formula	symmetry	system	theory	result
FeRu3	P-6m2	(10-11) surface	r2SCAN meta-GGA	surface energy 2.88 J/m²
Cu1 Ti1 Zr1	I4mm	-	PET-OMat-S (machine-learned potential)	lowest optical phonon at the zone centre (negative if imaginary) 144.0 cm⁻¹